| Crystal | Symmetry | Method | Result |
|---|---|---|---|
| luzonite-type In3GaAs4 | #215 | PET-OMat-S (machine-learned potential) | conventional cell volume 225.2 Å³; number of formula units Z 1 |
| RuBi2Sb2I2 | Cm | optB86b-vdW | cell volume (28 atoms) 926.0 Å³ |
| Si2CGe | Fmm2 | hybrid DFT (HSE06) | cell volume V (16 atoms) 260.6 Å³ |
| barium iron iridium germanide Ba2FeIr4Ge3 | #115 | DFT (r2SCAN) | conventional cell volume (Z = 1) 198.1 Å³; volume per atom 19.81 Å³ |
| CsPbPO4 | Pnma | DFT (r2SCAN) | volume of the unit cell 513.5 Å³; number of atoms in the cell 28; volume per atom 18.34 Å³ |
| sodium uranium oxide Na8UO6 | #148 | r2SCAN+rVV10 | cell volume (hexagonal axes) 764.1 Å³; number of formula units Z 3; volume per atom 16.98 Å³ |
| YAgGe | P63mc | DFT (r2SCAN) | cell volume V 126.4 Å³; number of formula units Z 2 |
| defect stannite ZnGa2Se4 | I-42m | DFT (LDA) | unit cell volume (14 atoms) 319.1 Å³ |